Formula & Space group & Method & Average DOS within approximately ±0.4 eV of the Fermi level [states/eV per atom] & Spin polarisation in the vicinity of the Fermi level [%] & Maximum local spin moment [μ_B] \\
\hline
TiIn2 & P4/mmm & DFT-PBE & 0.761 & 2.16 & 0.711 \\